Compound & Space group & Case & Theory & Remark & Result \\
\hline
Sr2Pt4InAl3 & P-4m2 & - & r2SCAN meta-GGA & - & interband imaginary permittivity ε″ at 0.5 eV 82; interband imaginary permittivity ε″ at 0.75 eV 52; interband imaginary permittivity ε″ at 1 eV 35; interband imaginary permittivity ε″ at 1.25 eV 27; interband imaginary permittivity ε″ at 1.5 eV 20; interband imaginary permittivity ε″ at 2 eV 13 \\
SnSr4Te5 & I4/mmm, No. 139 & - & r2SCAN+rVV10 & - & EFG V_zz (Sn) 1.13 ×10²¹ V/m²; electric field gradient asymmetry η at the tin nucleus 0.00 \\
monoclinic ZrO2 & P21/c & Ba on Zr's site & HSE06 hybrid DFT & the host may rearrange around Ba_Zr(0) & net magnetic moment of the defect with charge 0 0 μ_B \\
ordered CuIn0.5Ga0.5O2 & P-3m1, No. 164 & V_In & r2SCAN with HSE06 band edges & further charges may be stable & number of unpaired spins in charge state -2 1; number of unpaired spins in charge state -3 0.00 \\
CdHgPCl & Pmma, No. 51 & - & r2SCAN+rVV10 & - & magnetic moment 0.00 μ_B/atom \\
ZnIn2Bi & P4/mmm & - & r2SCAN+rVV10 & - & incompressibility 50 GPa \\
V2CaBa2Si4O14 & P1, No. 1 & - & r2SCAN+U & - & average Bader volume of Ba 24.7 Å^3; average Bader volume of Ca 12.2 Å^3; average Bader volume of V 9.0 Å^3; average Bader volume of Si 2.8 Å^3; average Bader volume of O 16.1 Å^3 \\
PdAgAu6 & Amm2 & - & r2SCAN meta-GGA & - & elastic constant C11 211 GPa; elastic constant C12 115 GPa; elastic constant C13 116 GPa; elastic constant C22 204 GPa; elastic constant C23 139 GPa; elastic constant C33 198 GPa \\
ordered YAgTe0.5Se1.5 & Cm, No. 8 & - & r2SCAN+rVV10 & - & EFG V_zz (Ag) 5.14 ×10²¹ V/m²; electric field gradient asymmetry η at the silver nucleus 0.15; EFG V_zz (Te) -10.0 ×10²¹ V/m²; electric field gradient asymmetry η at the tellurium nucleus 0.96 \\
MgH2P2O6·4H2O & P-1, No. 2 & - & HSE06 hybrid DFT & - & calculated electronic band gap 7.13 eV \\
Li7Ge2 & Cmmm, No. 65 & electrons & HSE06+SOC & - & Seebeck coefficient at 600 K and a carrier concentration of 1e+18 cm⁻³ -6 uV/K; Seebeck coefficient at 600 K and a carrier concentration of 1e+19 cm⁻³ -6 uV/K; Seebeck coefficient at 600 K and a carrier concentration of 1e+20 cm⁻³ -5 uV/K; Seebeck coefficient at 600 K and a carrier concentration of 1e+21 cm⁻³ -1 uV/K \\
Os4Cr3ScHg6Ba2O24 & R-3, No. 148 & - & HSE06 hybrid DFT & - & calculated E_g^dir 1.79 eV \\
hexagonal Ru(0001) with a CsCl-type TbZn(110) overlayer & - & - & r2SCAN+rVV10 & - & ideal work of separation (W_sep) 3.90 J m-2; minimum distance across the interface d_min 2.54 Å; contact potential difference Φ(TbZn) − Φ(Ru) -1.46 eV \\
Co7Mn9 & Pm-3m, No. 221 & - & r2SCAN meta-GGA & - & DOS at the Fermi level 0.62 per eV per atom \\
Sr2SnO2S2 & C2/m & Se substituting for S, 1 in 8 & HSE06 hybrid DFT & - & calculated maximum gap around the Fermi energy 3.324 eV; calculated ε(lowest unoccupied) − ε(highest occupied) 3.324 eV \\
Ga2Te3 (gallium(III) telluride) & Imm2, No. 44 & T = 600 K & r2SCAN+rVV10 & - & median velocity of phonons carrying heat along the best-conducting direction 1.4 km s⁻¹; median phonon lifetime (heat-carrying modes, κ_max direction) 6.2 ps \\